DFT results

PBEsol run on MgIrO4 (P2/c) finished: G-modulus = 71 GPa, elastic modulus (E) = 183 GPa
r2SCAN+U shifted to the HSE06 gap run on Na2PbNiO4 (P2/m) finished: calculated blueshift of the absorption onset from the bandgap = 0.99 eV, photon energy at which the direct absorption coefficient reaches 10 μm⁻¹ = 3.80 eV, optical absorption coefficient for vertical transitions at a wavelength of 589 nm = 0.00 per μm, photovoltaic efficiency limit of a 0.5 μm film from direct optical transitions = 2.7 %
r2SCAN run on Sc8AlC4 (I4/m) finished: net magnetic moment μ = 0.14 μB per atom
HSE06 run on SrLuCuSeS2 (Cmcm) finished: calculated Eg (direct) = 2.28 eV, calculated band gap including spin-orbit coupling = 2.11 eV
r2SCAN run on RbCuHfS3 (Cmcm) finished: ΔHf = -1.48 eV atom⁻¹
r2SCAN+rVV10 run on C7H5CaNO5 (P21/c) finished: hydrogen 1s occupation number per atom = 0.6, occupied H 1s band center relative to the valence band maximum = -5.61 eV
r2SCAN run on half-Heusler TiCoAs finished: hull distance = 0.0 meV/atom, energy of cohesion = 4.95 eV atom⁻¹, mass per unit volume = 7.00 g cm⁻³
PET-OMat-S (machine-learned potential) run on Pd5Mn2Sb (I4/mmm) (remark: not the ground state) finished: C44 = 54.50 GPa, ν_VRH = 0.356, longitudinal sound velocity vl (polycrystalline) = 4.190 km/s, transverse wave speed cT in a polycrystalline solid = 1.982 km/s, Debye temperature from elastic constants = 264.3 K
CAM-B3LYP run on CB4Cl6O (R3m), +3% shear strain between [11-20] and [0001] finished: calculated band gap = 8.53 eV
r2SCAN + SOC run on Sr2Pd3P3 (Immm) (remark: The undoped crystal's own electrons and holes change the coefficient by 10 μV/K or more up to 10²¹ per cm³ at 300 K, up to 10²¹ at 600 K and up to 10²¹ at 900 K, and the second set's often at heavier doping and lower temperature too. Those values, of which some even have their sign reversed, hang on the overlap, and on giving electrons and holes the same relaxation time. r2SCAN can close a real gap) finished: ratio of electrical conductivity to relaxation time at 300 K without doping = 180 ×10¹⁸ per Ω m s, ratio of electrical conductivity to relaxation time at 600 K without doping = 180 ×10¹⁸ per Ω m s, ratio of electrical conductivity to relaxation time at 900 K without doping = 180 ×10¹⁸ per Ω m s
r2SCAN run on Y2Ga3Sn3 (Pmmm) finished: stiffness coefficient c11 = 105 GPa, stiffness coefficient c12 = 52.3 GPa, stiffness coefficient c13 = 45.6 GPa, stiffness coefficient c22 = 93.5 GPa, stiffness coefficient c23 = 58.7 GPa, stiffness coefficient c33 = 93.3 GPa
r2SCAN run on Ag5MgSbO6 (P-31c) finished: ΔHf = -1.03 eV atom⁻¹
r2SCAN+rVV10 run on Y6ZnTe3Se2 (C2/m) finished: stiffness coefficient c46 = 20.7 GPa
r2SCAN run on MgAgGa (P-62m) finished: G-modulus = 33.5 GPa, elastic modulus (E) = 87.1 GPa, ν = 0.30, mass per unit volume = 6.32 g cm⁻³, modulus of hydrostatic compression = 71.9 GPa, universal elastic anisotropy index = 0.45
r2SCAN run on K2(BF4)F2 (Cm) finished: average volume of potassium atoms by Bader partitioning = 19.0 Å^3, average volume of boron atoms by Bader partitioning = 1.0 Å^3, average volume of fluorine atoms by Bader partitioning = 15.4 Å^3
r2SCAN run on Co3Ir (Pmm2) finished: magnitude of the Ir spin magnetic moment with spin-orbit coupling = 0.58 μB, net spin moment with SOC = 6.02 μB per formula unit
r2SCAN run on Sr2Sb2O2Se3 (C2/m) finished: hull distance = 0.0 meV/atom, energy of cohesion = 4.11 eV atom⁻¹, mass per unit volume = 5.30 g cm⁻³, E_form (SOC) = -1.670 eV atom⁻¹
r2SCAN run on Z phase (CrNbN) finished: C_abs/V of a small sphere in water (400–700 nm) = 9.4 μm²/μm³, C_abs/V of a small sphere in water (700–1350 nm) = 5.3 μm²/μm³
PBEsol run on Ta2CuAl (I4/mmm) finished: density of electronic states g(E) within roughly 0.2 eV on either side of the Fermi level = 0.460 states/eV per atom, average Fermi velocity = 4.861 10⁵ m/s, GH = 69.83 GPa, Hill-averaged Young's modulus = 185.4 GPa, C11 = 223.3 GPa, C12 = 186.1 GPa
r2SCAN run on YNiSb (P63/mmc) finished: Vzz(Y) = -0.78 ×10²¹ V/m², yttrium electric field gradient (EFG) asymmetry parameter = 0.00, Vzz(Ni) = 2.65 ×10²¹ V/m², nickel electric field gradient (EFG) asymmetry parameter = 0.00, abs(CQ) for Ni = 10.4 MHz, highest nuclear quadrupole resonance frequency of nickel = 5.18 MHz
r2SCAN+rVV10 run on Ti0.741Hf0.259Se2 (P-3m1), random solid solution finished: volume = 22.9 Å³/atom
PBEsol run on Ba2InAuAs2 (P-6m2) finished: density of electronic states g(E) within roughly 0.2 eV on either side of the Fermi level = 0.600 states/eV per atom
r2SCAN run on Rb2BiMoO4(PO4) (Ibca), (011) surface, ending in Rb over BiO finished: surface formation energy = 0.39 J/m²
r2SCAN+rVV10 run on a-Si-Zr-O-N (cation ratio Si:Zr = 89:11, N/(N+O) = 0.4) (remark: a learned potential made the glass) finished: dens. = 2.98 g cm⁻³
r2SCAN run on Zr4CuSi (P4/mcc) finished: Vzz(Zr) = 5.82 ×10²¹ V/m², zirconium electric field gradient (EFG) asymmetry parameter = 0.47, abs(CQ) for Zr = 24.8 MHz, highest nuclear quadrupole resonance frequency of zirconium = 7.14 MHz, Vzz(Cu) = 1.81 ×10²¹ V/m², copper electric field gradient (EFG) asymmetry parameter = 0.00
HSE06 run on B19 TiAu martensite(100) surface, 4.6 Å thick film finished: density of electronic states g(E) within roughly 0.2 eV on either side of the Fermi level = 0.659 states/eV per atom, degree of spin polarisation around EF = 40.79 %, highest spin moment of any atom = 1.418 μB
r2SCAN run on PbZrP2O8 (P-3m1), on the lattice of BaZrP2O8 (remark: without LO-TO splitting) finished: maximum zone-center phonon frequency (no LO-TO splitting) = 1177 cm^-1
r2SCAN+rVV10 with HSE06 band edges run on rock-salt BaS (Fm-3m), K on Ba's site, in the growth that favours it most (remark: further charges may be stable) finished: E_form (EF at midgap) = 0.03 eV
r2SCAN+SOC run on TiPt2Al (Fm-3m) finished: density of electronic states g(E) within roughly 0.2 eV on either side of the Fermi level = 0.748 states/eV per atom, average Fermi velocity = 4.107 10⁵ m/s
r2SCAN run on KCu4As2 (R-3m) finished: stiffness coefficient c11 = 137 GPa, stiffness coefficient c12 = 78.1 GPa, stiffness coefficient c13 = 23.6 GPa, stiffness coefficient c33 = 76.5 GPa, stiffness coefficient c44 = 20.7 GPa, stiffness coefficient c14 = 16.6 GPa
r2SCAN run on Na3Ca2BiO6 (Fddd) finished: vibrational free energy at 50 K = 54 meV/atom, vibrational free energy at 100 K = 52 meV/atom, vibrational free energy at 200 K = 42 meV/atom, vibrational free energy at 298 K = 24 meV/atom, vibrational free energy at 600 K = -71 meV/atom, vibrational free energy at 1000 K = -255 meV/atom
r2SCAN run on AgPdMoO5 (C2/c) finished: ωp = 1.54 eV, Fermi-surface rms average of vF = 2.27 ×10⁵ m/s, product of electrical resistivity ρ and carrier mean free path λ = 51.9 ×10⁻¹⁶ Ω m², min. plasma freq. = 0.30 eV, Drude plasma energy (maximum over directions) = 2.60 eV, product of resistivity and electron mean free path along the most favourable axis = 18.7 ×10⁻¹⁶ Ω m²